First-principles data

## intermetallic TaAl (P6₃/mmc, hexagonal), (112̄0) facet, 8.7 Å film
HSE06 results
remark: doubtful
average DOS within approximately ±0.2 eV of the Fermi level: 0.447 states/eV per atom

## Ag₂SnSiTe₄ (Fmm2, orthorhombic), electrons
HSE06 + spin-orbit coupling results
maximum power factor divided by relaxation time at 300 K with a Seebeck coefficient magnitude of at least 100 μV/K: 2.0 ×10¹⁰ W/(m K² s)

## ZnAlSbTe (R3m), at 600 K
r²SCAN+rVV10 results
lattice contribution to the thermal conductivity: 7.1 W m-1 K-1
lattice contribution to thermal conductivity in the isotopically pure limit: 7.1 W m-1 K-1
κ_lat (grain size 100 nm): 3.9 W m-1 K-1
lattice contribution to the thermal diffusivity: 5.0 mm²/s
CV: 1.42 MJ/(m³ K)
heat-capacity-weighted relative anharmonic linewidth (% of phonon frequency): 2.0

## double perovskite Ba₂LuNbO₆
r2SCAN results
K0: 154 GPa

## Y₆IrTe₂ (yttrium iridium telluride) (P6̄2m, hexagonal)
r²SCAN+rVV10 results
mean Y Bader volume: 20.4 Å^3
mean Ir Bader volume: 38.7 Å^3
mean Te Bader volume: 39.6 Å^3

## CoCr2GeO6 (R3)
r²SCAN+U results
magnetic moment on the cobalt atom: -2.54 μB

## La₆N₅ (lanthanum nitride) (C2/m, monoclinic)
r2SCAN results
5d-projected local density of states at the Fermi level per eV per lanthanum atom: 0.47
4f-projected local density of states at the Fermi level per eV per lanthanum atom: 0.047
2p-projected local density of states at the Fermi level per eV per nitrogen atom: 0.042

## intermetallic Ba₃In₂Sn₃ (Cmcm, orthorhombic)
PBEsol results
K0: 31 GPa